CoTa$_{4}$Ge (#124) was studied in r²SCAN, where its plasma energy ħω_p equals 2.16 eV, its root-mean-square Fermi velocity equals 2.23 ×10⁵ m/s, its ρ·λ equals 27.1 ×10⁻¹⁶ Ω m², its plasma frequency along the direction where it is lowest equals 2.02 eV, its largest principal value of ω$_{p}$ equals 2.42 eV and its electrical resistivity times electron mean free path (ρ·λ) for transport along the best axis equals 25.8 ×10⁻¹⁶ Ω m².

Ce$_{3}$TlCs$_{4}$Se$_{8}$ (#166) was studied in r2SCAN+rVV10, where its plasma energy ħω_p equals 1.04 eV, its root-mean-square Fermi velocity equals 0.95 ×10⁵ m/s, its ρ·λ equals 106 ×10⁻¹⁶ Ω m², its plasma frequency along the direction where it is lowest equals 0.20 eV, its largest principal value of ω$_{p}$ equals 1.26 eV and its electrical resistivity times electron mean free path (ρ·λ) for transport along the best axis equals 72.7 ×10⁻¹⁶ Ω m².

Tb3InN (#221) was studied in r²SCAN, where its plasma energy ħω_p equals 3.27 eV, its root-mean-square Fermi velocity equals 5.06 ×10⁵ m/s and its ρ·λ equals 23.3 ×10⁻¹⁶ Ω m².

Sn$_{4}$PdIr$_{3}$Mg$_{2}$ (#115) was studied in r²SCAN, where its plasma energy ħω_p equals 3.61 eV, its root-mean-square Fermi velocity equals 5.08 ×10⁵ m/s, its ρ·λ equals 21.2 ×10⁻¹⁶ Ω m², its plasma frequency along the direction where it is lowest equals 3.19 eV, its largest principal value of ω$_{p}$ equals 3.80 eV and its electrical resistivity times electron mean free path (ρ·λ) for transport along the best axis equals 18.7 ×10⁻¹⁶ Ω m².

AuPdBa$_{5}$ (#15) was studied in r²SCAN, where its plasma energy ħω_p equals 1.34 eV, its root-mean-square Fermi velocity equals 2.66 ×10⁵ m/s, its ρ·λ equals 76.9 ×10⁻¹⁶ Ω m², its plasma frequency along the direction where it is lowest equals 1.12 eV, its largest principal value of ω$_{p}$ equals 1.60 eV and its electrical resistivity times electron mean free path (ρ·λ) for transport along the best axis equals 57.4 ×10⁻¹⁶ Ω m².

Ti5Re24 (I-43m) was studied in r²SCAN, where its plasma energy ħω_p equals 1.68 eV, its root-mean-square Fermi velocity equals 1.35 ×10⁵ m/s and its ρ·λ equals 25.7 ×10⁻¹⁶ Ω m².

Within r²SCAN, LaCa$_{5}$ (#38) is found to have a plasma energy ħω_p of 1.51 eV, a root-mean-square Fermi velocity of 2.25 ×10⁵ m/s, a ρ·λ of 53.0 ×10⁻¹⁶ Ω m², a plasma frequency along the direction where it is lowest of 1.14 eV, a largest principal value of ω$_{p}$ of 1.94 eV and an electrical resistivity times electron mean free path (ρ·λ) for transport along the best axis of 33.8 ×10⁻¹⁶ Ω m².

Within r²SCAN, Ca2LaNi3Pt6 (R-3m) is found to have a plasma energy ħω_p of 3.22 eV, a root-mean-square Fermi velocity of 3.51 ×10⁵ m/s, a ρ·λ of 17.7 ×10⁻¹⁶ Ω m², a plasma frequency along the direction where it is lowest of 2.41 eV, a largest principal value of ω$_{p}$ of 3.56 eV and an electrical resistivity times electron mean free path (ρ·λ) for transport along the best axis of 15.1 ×10⁻¹⁶ Ω m².